DFT results

crystal, space group, functional, result
arsenic trifluoride, P63/mmc, LDA, unit-cell volume (8 atoms) 80.36 Å³; volume per atom 10.05 Å³
ZrFe4Si2, Pnnm, r2SCAN, cell volume (14 atoms) 188.0 Å³
MgHgSi2S5O, P1, PBEsol, conventional cell volume (Z = 1) 173.5 Å³; volume per atom 17.35 Å³
TaVS5, Pm, PBE, unit cell volume 155.5 Å³; number of atoms in the cell 7
PtAu, R-3m, MACE-MPA-0 (machine-learned potential), unit-cell volume (hexagonal axes) 100.2 Å³; number of atoms in the cell 6; volume per atom 16.69 Å³
KCu7P16, P1, r2SCAN, unit cell volume (Z = 1) 422.9 Å³
AlB2-type yttrium diboride, -, vdW-DF2, unit cell volume 37.62 Å³; number of atoms in the cell 3
Cd3Se2Te, P3m1, r2SCAN, cell volume V (Z = 2) 371.1 Å³
CoNi2Ga, P4/mmm, HSEsol, unit-cell volume 45.07 Å³; number of formula units Z 1
Sc3Ir4Ga, Pmmm, r2SCAN, conventional cell volume 126.4 Å³; number of atoms in the cell 8
CaYIr4, F-43m, r2SCAN, unit cell volume 427.3 Å³; number of formula units Z 4
YBa2NbO6, P4/mmm, SevenNet-l3i5 (machine-learned potential), unit cell volume (Z = 1) 158.4 Å³; volume per atom 15.84 Å³
Li2BaSiSTe2Se, Cm, PBEsol, unit cell volume (16 atoms) 419.6 Å³
Pa2HfSiN2, I41/amd, r2SCAN, unit cell volume (Z = 8) 755.5 Å³; volume per atom 15.74 Å³
alumina, C2/m, r2SCAN+U, unit cell volume (20 atoms) 176.4 Å³; volume per atom 8.820 Å³
Tl2CrU2S6, C2/m, r2SCAN+rVV10, volume of the conventional unit cell (22 atoms) 579.3 Å³; volume per atom 26.33 Å³